With r2SCAN with HSE06 band edges, we obtain for N$_\text{O}$ in Sr$_2$Zr$_7$O$_{16}$ (#148) (Wyckoff 6c, x = 0, y = 0, z = 0.43, in the chemical potential limit that most favors the defect) (remark: further charges may be stable) a defect formation energy ΔH$_D$,q (q = +3, E$_F$ = E$_V$) of -3.19 eV, a defect formation energy ΔH$_D$,q (q = +2, E$_F$ = E$_V$) of -1.71 eV, a defect formation energy ΔH$_D$,q (q = 0, E$_F$ = E$_V$) of 2.53 eV and a defect formation energy ΔH$_D$,q (q = -1, E$_F$ = E$_V$) of 4.10 eV. With r2SCAN+rVV10 with HSE06 band edges, we obtain for Cl on O's site in TaOI2 (C2/m) (in equilibrium with the phases into which the crystal would decompose) (remark: further charges may be stable) a defect formation energy ΔH$_D$,q (q = 0, E$_F$ = E$_V$) of 2.35 eV and a defect formation energy ΔH$_D$,q (q = -1, E$_F$ = E$_V$) of 4.39 eV. Calculations on Cl$_\text{O}$ in Na$_5$Nd$_4$Si$_4$O$_{16}$F (#82) (8g site at (0.11, 0.38, 0.03), under growth conditions most favorable to the defect) with r2SCAN with HSE06 band edges yield a defect formation energy ΔH$_D$,q (q = +1, E$_F$ = E$_V$) of -2.03 eV, a defect formation energy ΔH$_D$,q (q = 0, E$_F$ = E$_V$) of 3.23 eV and a defect formation energy ΔH$_D$,q (q = -1, E$_F$ = E$_V$) of 8.14 eV. Calculations on V$_\text{Zn}$ in Zn$_4$TeSe$_3$ (#215) (optimal growth conditions for forming the defect) with r2SCAN+rVV10 with HSE06 band edges (remark: further charges may be stable) yield a defect formation energy ΔH$_D$,q (q = +4, E$_F$ = E$_V$) of 3.09 eV, a defect formation energy ΔH$_D$,q (q = +3, E$_F$ = E$_V$) of 2.46 eV, a defect formation energy ΔH$_D$,q (q = 0, E$_F$ = E$_V$) of 2.37 eV, a defect formation energy ΔH$_D$,q (q = -1, E$_F$ = E$_V$) of 2.49 eV and a defect formation energy ΔH$_D$,q (q = -2, E$_F$ = E$_V$) of 3.42 eV. With r2SCAN with HSE06 band edges, we obtain for Ho$_\text{Zn}$ in Zn$_4$Se$_3$S (#215) (optimal growth conditions for forming the defect) a defect formation energy ΔH$_D$,q (q = +1, E$_F$ = E$_V$) of -0.13 eV, a defect formation energy ΔH$_D$,q (q = 0, E$_F$ = E$_V$) of 2.43 eV and a defect formation energy ΔH$_D$,q (q = -1, E$_F$ = E$_V$) of 5.43 eV. Calculations on F on O's site in Ba3Hf2O7 (I4/mmm) (site 4e at 0 0 0.31, in the growth that favours it most) with r2SCAN with HSE06 band edges yield a defect formation energy ΔH$_D$,q (q = +1, E$_F$ = E$_V$) of -3.59 eV and a defect formation energy ΔH$_D$,q (q = 0, E$_F$ = E$_V$) of 1.58 eV. With r2SCAN+rVV10 with HSE06 band edges, we obtain for F$_\text{S}$ in Ag$_2$SnSeS$_2$ (#36) (optimal growth conditions for forming the defect) a defect formation energy ΔH$_D$,q (q = +1, E$_F$ = E$_V$) of 0.36 eV and a defect formation energy ΔH$_D$,q (q = -1, E$_F$ = E$_V$) of 2.01 eV. With r2SCAN with HSE06 band edges, we obtain for H$_\text{i}$ in Ag$_2$Cd$_3$P$_{10}$ (#160) (optimal growth conditions for forming the defect) a defect formation energy ΔH$_D$,q (q = +1, E$_F$ = E$_V$) of 0.78 eV and a defect formation energy ΔH$_D$,q (q = -1, E$_F$ = E$_V$) of 2.91 eV. With r2SCAN+rVV10 with HSE06 band edges, we obtain for Se$_\text{Te}$ in GeNb$_2$Te$_4$ (#14) (4e site at (0.37, 0.74, 0.12), most favorable growth conditions for the defect) a defect formation energy ΔH$_D$,q (q = 0, E$_F$ = E$_V$) of 0.09 eV. Calculations on F on S's site in wurtzite ZnS (P63mc) (in the growth that favours it most) with r2SCAN with HSE06 band edges (remark: further charges may be stable) yield a defect formation energy ΔH$_D$,q (q = +1, E$_F$ = E$_V$) of -0.66 eV and a defect formation energy ΔH$_D$,q (q = -1, E$_F$ = E$_V$) of 4.43 eV. With r2SCAN with HSE06 band edges, we obtain for Se$_\text{Si}$ in Ga$_2$SiSe (#122) (optimal growth conditions for forming the defect) (remark: further charges may be stable) a defect formation energy ΔH$_D$,q (q = +2, E$_F$ = E$_V$) of -0.67 eV and a defect formation energy ΔH$_D$,q (q = 0, E$_F$ = E$_V$) of 2.24 eV. With r2SCAN+rVV10 with HSE06 band edges, we obtain for P on Se's site in PdSe2 (P21/c) (in the growth that favours it most) (remark: further charges may be stable) a defect formation energy ΔH$_D$,q (q = -1, E$_F$ = E$_V$) of 1.53 eV. With r2SCAN+rVV10 with HSE06 band edges, we obtain for Cu$_\text{Ga}$ in chalcopyrite copper gallium telluride (#122) (optimal growth conditions for forming the defect) (remark: further charges may be stable) a defect formation energy ΔH$_D$,q (q = 0, E$_F$ = E$_V$) of 0.72 eV, a defect formation energy ΔH$_D$,q (q = -1, E$_F$ = E$_V$) of 0.83 eV and a defect formation energy ΔH$_D$,q (q = -2, E$_F$ = E$_V$) of 1.24 eV. Calculations on S$_\text{F}$ in C$_{18}$H$_6$F$_6$N$_2$O$_4$ (#14) (position 4e, fractional coordinates 0.33, 0.02, 0.72, with the crystal's decomposition phases as atomic reservoirs) with r2SCAN+rVV10 with HSE06 band edges (remark: further charges may be stable) yield a defect formation energy ΔH$_D$,q (q = 0, E$_F$ = E$_V$) of 1.81 eV and a defect formation energy ΔH$_D$,q (q = -1, E$_F$ = E$_V$) of 3.64 eV. With r2SCAN with HSE06 band edges, we obtain for V$_\text{Ti}$ in TiFeRhAl (#216) (optimal growth conditions for forming the defect) a defect formation energy ΔH$_D$,q (q = +1, E$_F$ = E$_V$) of 3.02 eV and a defect formation energy ΔH$_D$,q (q = -2, E$_F$ = E$_V$) of 5.20 eV. With r2SCAN+rVV10 with HSE06 band edges, we obtain for V$_\text{Ga}$ in δ-gallium selenide (#186) (2a site at x = 0, y = 0, z = 0.08, growth conditions giving the lowest defect formation energy) a defect formation energy ΔH$_D$,q (q = +1, E$_F$ = E$_V$) of 2.22 eV and a defect formation energy ΔH$_D$,q (q = -1, E$_F$ = E$_V$) of 2.25 eV. Calculations on H$_\text{i}$ in strontium gallate (#14) (optimal growth conditions for forming the defect) with r2SCAN with HSE06 band edges yield a defect formation energy ΔH$_D$,q (q = +1, E$_F$ = E$_V$) of -2.26 eV and a defect formation energy ΔH$_D$,q (q = -1, E$_F$ = E$_V$) of 5.87 eV. With r2SCAN with HSE06 band edges, we obtain for Zr$_\text{Y}$ in NaYRuH$_6$ (#216) (optimal growth conditions for forming the defect) a defect formation energy ΔH$_D$,q (q = +1, E$_F$ = E$_V$) of -0.60 eV and a defect formation energy ΔH$_D$,q (q = 0, E$_F$ = E$_V$) of 3.01 eV. With r2SCAN with HSE06 band edges, we obtain for F$_\text{S}$ in SrY$_2$S$_4$ (#62) (Wyckoff 4c, x = 0.48, y = 0.25, z = 0.28, in the chemical potential limit that most favors the defect) a defect formation energy ΔH$_D$,q (q = +1, E$_F$ = E$_V$) of -1.79 eV and a defect formation energy ΔH$_D$,q (q = 0, E$_F$ = E$_V$) of 0.94 eV. With r2SCAN+rVV10 with HSE06 band edges, we obtain for F$_\text{S}$ in Cs$_3$Tb$_2$DyS$_6$ (#12) (4i site at (0.23, 0, 0.68), under the growth conditions most favorable for the defect) a defect formation energy ΔH$_D$,q (q = +1, E$_F$ = E$_V$) of -1.95 eV and a defect formation energy ΔH$_D$,q (q = 0, E$_F$ = E$_V$) of 1.00 eV. With r2SCAN with HSE06 band edges, we obtain for Mg$_\text{Na}$ in NaErO$_2$ (#15) (4e site at (0, 0.82, 0.25), most favorable growth conditions for the defect) (remark: further charges may be stable) a defect formation energy ΔH$_D$,q (q = +1, E$_F$ = E$_V$) of -3.21 eV, a defect formation energy ΔH$_D$,q (q = 0, E$_F$ = E$_V$) of 2.14 eV and a defect formation energy ΔH$_D$,q (q = -1, E$_F$ = E$_V$) of 8.85 eV. Calculations on Nb$_\text{Si}$ in Cd$_2$Si$_2$AsP$_3$ (#5) (optimal growth conditions for forming the defect) with r2SCAN with HSE06 band edges yield a defect formation energy ΔH$_D$,q (q = +1, E$_F$ = E$_V$) of 1.46 eV, a defect formation energy ΔH$_D$,q (q = 0, E$_F$ = E$_V$) of 2.22 eV, a defect formation energy ΔH$_D$,q (q = -1, E$_F$ = E$_V$) of 3.78 eV and a defect formation energy ΔH$_D$,q (q = -2, E$_F$ = E$_V$) of 6.30 eV. With r2SCAN with HSE06 band edges, we obtain for Mg on Hg's site in MgHgSi2P4 (I-4) (in the growth that favours it most) a defect formation energy ΔH$_D$,q (q = 0, E$_F$ = E$_V$) of -0.05 eV. Calculations on Zr on Y's site in LuY3O6 (C2) (site 4c at 0.22 0.53 0.47, in the growth that favours it most) with r2SCAN with HSE06 band edges yield a defect formation energy ΔH$_D$,q (q = +1, E$_F$ = E$_V$) of -4.22 eV and a defect formation energy ΔH$_D$,q (q = -1, E$_F$ = E$_V$) of 6.07 eV. Calculations on F$_\text{Se}$ in La$_2$SiO$_4$Se (#57) (optimal growth conditions for forming the defect) with r2SCAN with HSE06 band edges (remark: further charges may be stable) yield a defect formation energy ΔH$_D$,q (q = +1, E$_F$ = E$_V$) of -1.41 eV. Calculations on V$_\text{Sb}$ in La$_3$SbO$_3$ (#12) (optimal growth conditions for forming the defect) with r2SCAN with HSE06 band edges yield a defect formation energy ΔH$_D$,q (q = +3, E$_F$ = E$_V$) of -0.18 eV, a defect formation energy ΔH$_D$,q (q = +2, E$_F$ = E$_V$) of -0.32 eV and a defect formation energy ΔH$_D$,q (q = +1, E$_F$ = E$_V$) of 0.11 eV. With r2SCAN with HSE06 band edges, we obtain for S$_\text{Si}$ in olivine-type calcium thiosilicate (optimal growth conditions for forming the defect) a defect formation energy ΔH$_D$,q (q = +2, E$_F$ = E$_V$) of 0.28 eV, a defect formation energy ΔH$_D$,q (q = +1, E$_F$ = E$_V$) of 1.11 eV, a defect formation energy ΔH$_D$,q (q = 0, E$_F$ = E$_V$) of 2.32 eV, a defect formation energy ΔH$_D$,q (q = -1, E$_F$ = E$_V$) of 4.56 eV, a defect formation energy ΔH$_D$,q (q = -2, E$_F$ = E$_V$) of 6.98 eV and a defect formation energy ΔH$_D$,q (q = -3, E$_F$ = E$_V$) of 10.68 eV. With r2SCAN with HSE06 band edges, we obtain for C on N's site in Y5ScN6 (C2/m) (site 8j at 0.24 0.34 0.75, in the growth that favours it most) a defect formation energy ΔH$_D$,q (q = +3, E$_F$ = E$_V$) of 0.18 eV, a defect formation energy ΔH$_D$,q (q = +2, E$_F$ = E$_V$) of 1.08 eV, a defect formation energy ΔH$_D$,q (q = +1, E$_F$ = E$_V$) of 0.68 eV, a defect formation energy ΔH$_D$,q (q = 0, E$_F$ = E$_V$) of 1.10 eV and a defect formation energy ΔH$_D$,q (q = -1, E$_F$ = E$_V$) of 1.87 eV. Calculations on V$_\text{Zn}$ in zinc-blende ZnSe (#216) (optimal growth conditions for forming the defect) with r2SCAN with HSE06 band edges yield a defect formation energy ΔH$_D$,q (q = +2, E$_F$ = E$_V$) of 1.73 eV, a defect formation energy ΔH$_D$,q (q = -1, E$_F$ = E$_V$) of 2.44 eV and a defect formation energy ΔH$_D$,q (q = -2, E$_F$ = E$_V$) of 3.42 eV. With r2SCAN with HSE06 band edges, we obtain for V$_\text{O}$ in double perovskite Sr$_2$DyNbO$_6$ (4e site at (0.18, 0.02, 0.27), most favorable growth conditions for the defect) (remark: further charges may be stable) a defect formation energy ΔH$_D$,q (q = +2, E$_F$ = E$_V$) of -6.02 eV, a defect formation energy ΔH$_D$,q (q = +1, E$_F$ = E$_V$) of -2.47 eV and a defect formation energy ΔH$_D$,q (q = 0, E$_F$ = E$_V$) of 1.90 eV. With r2SCAN with HSE06 band edges, we obtain for Se vacancy in Cu2SiSe3 (Cc) (site 4a at 0.38 0.42 0.12, in the growth that favours it most) (remark: further charges may be stable) a defect formation energy ΔH$_D$,q (q = 0, E$_F$ = E$_V$) of 1.56 eV.